Computed values

r2SCAN run on U2Ir3Ga (P63/mmc) finished: unit cell volume (12 atoms) = 210.6 Å³, volume per atom = 17.55 Å³
PBEsol run on YSc2In2N5 (Cmcm) finished: unit cell volume (40 atoms) = 497.3 Å³
PBEsol run on Cd8S6TeSe (Pm) finished: unit cell volume = 420.2 Å³, number of formula units Z = 1
r2SCAN run on NbNiBe4 (Cmmm) finished: unit cell volume = 119.3 Å³, number of atoms in the cell = 12
r2SCAN+U run on Cs3VF6 (P21/c) finished: unit cell volume = 423.8 Å³, number of atoms in the cell = 20
HSE06 run on NbRhSb (F-43m) finished: unit cell volume = 233.3 Å³, number of formula units Z = 4
r2SCAN run on Nb2Se2S (P21/m) finished: unit cell volume (Z = 2) = 198.6 Å³
PBEsol run on SO2 (sulfur dioxide) (Ima2) finished: unit cell volume (24 atoms) = 573.3 Å³, volume per atom = 23.89 Å³
r2SCAN+rVV10 run on Heusler Pd2TiSn (Fm-3m) finished: unit cell volume (Z = 4) = 261.4 Å³
r2SCAN run on AgBi2F8 (C2/m) finished: unit cell volume (Z = 2) = 306.2 Å³
r2SCAN+U run on Ba4SrFeOs2O12 (P4) finished: unit cell volume (20 atoms) = 287.8 Å³
optB86b-vdW run on AlLaSn (P4/nmm) finished: unit cell volume (6 atoms) = 159.5 Å³, volume per atom = 26.58 Å³
r2SCAN run on SmTm (Fd-3m) finished: unit cell volume (Z = 16) = 1014 Å³
r2SCAN+D3(BJ) run on tetragonal rutile vanadium dioxide finished: unit cell volume = 57.89 Å³, number of formula units Z = 2
PBE0 run on RbTaO2(OH)2 (P31m) finished: unit cell volume = 295.4 Å³, number of atoms in the cell = 24
r2SCAN+U+rVV10 run on K2MnCl4 (potassium tetrachloromanganate(II)) (I4/mmm) finished: unit cell volume (14 atoms) = 383.5 Å³
r2SCAN run on Sc3AlGe2 (Immm) finished: unit cell volume (Z = 2) = 230.8 Å³
PBEsol run on La2InGe2 (P4/mbm) finished: unit cell volume (10 atoms) = 253.7 Å³
PBEsol run on CsRbK2Cl4 (P2/m) finished: unit cell volume (8 atoms) = 273.3 Å³
PBEsol run on MgCd3O4 (P-43m) finished: unit cell volume = 120.6 Å³, number of formula units Z = 1
r2SCAN run on TaNb3Se8 (P2/m) finished: unit cell volume = 269.7 Å³, number of formula units Z = 1
LDA run on LiRhIn2 (Fm-3m) finished: unit cell volume (Z = 4) = 260.2 Å³, volume per atom = 16.27 Å³
r2SCAN run on NbIrCuAl (F-43m) finished: unit cell volume = 233.9 Å³, number of atoms in the cell = 16
r2SCAN run on Sr3NiIn3Ge2 (P-62m) finished: unit cell volume (Z = 1) = 225.0 Å³